Simulation summary

Task: estimate the r²SCAN with HSE06 band edges result for V(B) in orthorhombic Tm₃B₅O₁₂ (Pmna) (Wyckoff 8i, x = 0.2, y = 0.47, z = 0.15, growth conditions giving the defect its lowest formation energy).
Answer: formation energy with the Fermi level at midgap 0.70 eV

Q: What does r2SCAN give for tetragonal Rh₅Ta₄Mg (P4/mmm)?
A: The 450 nm reflectance is 52 %, the 550 nm reflectance is 58 %, the 633 nm reflectance is 56 % and the 650 nm reflectance is 55 %.

Q: What does r²SCAN+rVV10 give for monoclinic C₆H₄F₂ (P2₁/c)?
A: The average atomic basin volume of carbon from Bader analysis is 10.3 Å³, the average atomic basin volume of hydrogen from Bader analysis is 6.1 Å³ and the average atomic basin volume of fluorine from Bader analysis is 15.8 Å³.

Q: What does r²SCAN+rVV10 give for NbS2Cl2 (C2/m) (at 300 K)?
A: The median heat-carrier speed in the least thermally conductive direction is 1.5 km/s and the median τ of heat-carrying phonons along the direction of lowest κ is 28 ps.

Task: estimate the HSEsol result for PtNi3 (I4/mmm).
Answer: calculated E_g 0.00 eV

Q: What does r²SCAN+rVV10 with HSE06 band edges give for V(S) in monoclinic Ba₂P₂S₆ (P2₁/c) (4e site at (0.31, 0.53, 0.25), most favorable growth conditions for the defect) (remark: further charges may be stable)?
A: The formation energy in the +2 charge state with the Fermi level at the valence band maximum is -0.63 eV, the formation energy in the +1 charge state with the Fermi level at the valence band maximum is -0.28 eV and the formation energy in the 0 charge state with the Fermi level at the valence band maximum is 0.58 eV.

Task: estimate the r2SCAN result for monoclinic Cr₂Cs₆O₇ (P2₁/c).
Answer: Weiss temperature -180 K

Q: What does PBEsol give for Si2CO6 (C2) (+1.5% biaxial strain in the (001) plane, other dimensions held)?
A: The ε(0) is 5.6.